Computed values

Q: What does DFT (PBEsol) give for Rb2GeClBr3 in Immm (on the lattice of Cs2GeClBr3)?
A: The real part of the complex refractive index at 589 nm is 2.281, the real part of the complex refractive index at 193 nm is 1.705 and the imaginary part of the refractive index at 193 nm is 0.570.

Q: What does r2SCAN+rVV10 shifted to the HSE06 gap give for C₁₅H₁₄N₂O₂S in P1̄?
A: The n (λ = 589 nm, E at 42° to a) is 1.64, the 589 nm refractive index for polarization 36° off the c-axis is 1.95 and the n (λ = 589 nm, E at 49° to a) is 2.14.

Q: What does r2SCAN+U shifted to the HSE06 gap give for RaCrF6 in C2/m?
A: The n (λ = 589 nm, E at 21° to a) is 1.60, the real part of the refractive index for E ∥ b at 589 nm is 1.67 and the 589 nm refractive index for polarization 33° off the c-axis is 1.68.

Q: What does r2SCAN+U shifted to the HSE06 gap give for Bi₂MnF₁₂ in P1?
A: The RI at 589 nm (vibration direction 41° from b) is 1.82, the 589 nm refractive index for polarization 29° off the c-axis is 1.90 and the n (λ = 589 nm, E at 32° to a) is 1.93.

Task: estimate the r2SCAN+U shifted to the HSE06 gap result for Sr₂CoSi₂O₇ in P4̄2₁m.
Answer: refractive index at 589 nm (E ⊥ c) 1.70 and c-axis refractive index at 589 nm 1.69
In the lab, it shows a refractive index of 1.6766 (at 589 nm, greatest principal value).

Task: estimate the r2SCAN+rVV10 shifted to the HSE06 gap result for Na₄AgBr₅ in Immm.
Answer: refractive index along the a axis at 589 nm 1.81, real part of the refractive index for E ∥ b at 589 nm 1.83 and c-axis refractive index at 589 nm 1.81

Q: What does r2SCAN+rVV10 shifted to the HSE06 gap give for KAgPuS₃ in P2₁/m?
A: The n (λ = 589 nm, E at 29° to a) is 2.38, the 589 nm refractive index for polarization 44° off the c-axis is 2.75 and the real part of the refractive index for E ∥ b at 589 nm is 2.94.

Q: What does r2SCAN+U+rVV10 shifted to the HSE06 gap give for Cs₆Mn₃Cl₁₄ in P3?
A: The refractive index at 589 nm (E ⊥ c) is 1.74 and the c-axis refractive index at 589 nm is 1.72.

Q: What does r2SCAN+rVV10 shifted to the HSE06 gap give for KMgPdCl6 in C2?
A: The n (λ = 589 nm, E at 35° to a) is 1.96, the real part of the refractive index for E ∥ b at 589 nm is 2.00 and the 589 nm refractive index for polarization 33° off the c-axis is 2.13.

Q: What does r2SCAN+U shifted to the HSE06 gap give for BaY2NiO5 in Immm?
A: The refractive index along the a axis at 589 nm is 2.05, the real part of the refractive index for E ∥ b at 589 nm is 2.04 and the c-axis refractive index at 589 nm is 2.08.

Q: What does r2SCAN+rVV10 shifted to the HSE06 gap give for LiCuCl₄ in P2₁/c?
A: The real part of the refractive index for E ∥ b at 589 nm is 3.07, the refractive index at 589 nm normal to the ab plane is 3.69 and the refractive index along the a axis at 589 nm is 4.11.

Q: What does r2SCAN+rVV10 shifted to the HSE06 gap give for Tl2RuBrCl5 in Fmm2?
A: The refractive index along the a axis at 589 nm is 2.86, the real part of the refractive index for E ∥ b at 589 nm is 2.41 and the c-axis refractive index at 589 nm is 2.57.

Q: What does r2SCAN+rVV10 shifted to the HSE06 gap give for Cs3NaAg2As2 in Pm?
A: The n (λ = 589 nm, E at 34° to a) is 2.90, the real part of the refractive index for E ∥ b at 589 nm is 3.64 and the 589 nm refractive index for polarization 47° off the c-axis is 3.58.

Q: What does r2SCAN shifted to the HSE06 gap give for NaCaZnScSi4O12 in C2?
A: The 589 nm refractive index for polarization 26° off the c-axis is 1.69, the real part of the refractive index for E ∥ b at 589 nm is 1.71 and the n (λ = 589 nm, E at 42° to a) is 1.72.

Q: What does r2SCAN+rVV10 shifted to the HSE06 gap give for Mg₄ZnO₄(OH)₂ in P3̄m1?
A: The refractive index at 589 nm (E ⊥ c) is 1.71 and the c-axis refractive index at 589 nm is 1.73.

Task: estimate the r2SCAN shifted to the HSE06 gap + spin-orbit coupling result for Rb₂Pb₂AsP in P3m1.
Answer: refractive index at 589 nm (E ⊥ c) 3.95 and c-axis refractive index at 589 nm 2.82

Q: What does r2SCAN+rVV10 shifted to the HSE06 gap give for K₂NpSnSe₄ in P2/m?
A: The 589 nm refractive index for polarization 18° off the c-axis is 2.56, the n (λ = 589 nm, E at 36° to a) is 2.61 and the real part of the refractive index for E ∥ b at 589 nm is 3.19.

Q: What does r2SCAN shifted to the HSE06 gap give for RbGaAs2O7 in P-1?
A: The RI at 589 nm (vibration direction 46° from b) is 1.71, the n (λ = 589 nm, E at 29° to a) is 1.72 and the RI at 589 nm (vibration direction 47° from b) is 1.74.

Q: What does r2SCAN+rVV10 shifted to the HSE06 gap give for TlBiO₂ in C2/c?
A: The real part of the refractive index for E ∥ b at 589 nm is 2.43, the n (λ = 589 nm, E at 14° to a) is 2.59 and the 589 nm refractive index for polarization 26° off the c-axis is 2.65.

Q: What does r2SCAN shifted to the HSE06 gap give for LaBiO₄ in C2/c?
A: The refractive index at 589 nm nearly parallel to a* is 2.27, the real part of the refractive index for E ∥ b at 589 nm is 2.28 and the 589 nm refractive index for polarization 8° off the c-axis is 2.35.

Task: estimate the r2SCAN shifted to the HSE06 gap + spin-orbit coupling result for Ca₂ZnBiSb in Pmmn.
Answer: refractive index along the a axis at 589 nm 4.20, real part of the refractive index for E ∥ b at 589 nm 4.15 and c-axis refractive index at 589 nm 4.60

Q: What does r2SCAN shifted to the HSE06 gap give for Bi₅O₇(NO₃) in P2₁/c?
A: The 589 nm refractive index for polarization 33° off the c-axis is 2.14, the real part of the refractive index for E ∥ b at 589 nm is 2.19 and the n (λ = 589 nm, E at 52° to a) is 2.20.

Task: estimate the r2SCAN shifted to the HSE06 gap result for Na₃Ca₄(PO₄)₃(TeO₃) in P6₃.
Answer: refractive index at 589 nm (E ⊥ c) 1.70 and c-axis refractive index at 589 nm 1.66

Task: estimate the r2SCAN shifted to the HSE06 gap result for RbNdP4O12 in C2/c.
Answer: real part of the refractive index for E ∥ b at 589 nm 1.60, n (λ = 589 nm, E at 12° to a) 1.60 and 589 nm refractive index for polarization 33° off the c-axis 1.63